Fe-Pd-Co compound FePd4Co4 (space group No. 12) by PBEsol -> mean bond length at the Co site for 12-fold coordination 2.598 Å
C12H18MoS6 (space group P-1) by r²SCAN+rVV10 -> E_hull 113 meV atom⁻¹, cohesion energy 4.42 eV atom⁻¹, density 1.78 g cm⁻³